With GGA-PBEsol, we obtain for a (100)-oriented Co<sub>4</sub>Cu surface (space group I4/m) (8.2 Å film) a γ<sub>surf</sub> of 2.85 J/m^2.
With r²SCAN+rVV10, we obtain for the (111) surface of Sr2CaSnTe4 (space group P2/m) (ending in Sr2CaSnTe4 over Sr2CaSnTe4) a γ<sub>surf</sub> of 0.40 J/m^2.
With r²SCAN, we obtain for the (101) surface of rutile MgF2 (space group P42/mnm) a γ<sub>surf</sub> of 0.90 J/m^2.
Calculations on a (100)-oriented KIO<sub>2</sub>F<sub>2</sub> surface (space group Pca2<sub>1</sub>) (4.1 Å film) with GGA-PBEsol yield a γ<sub>surf</sub> of 0.17 J/m^2.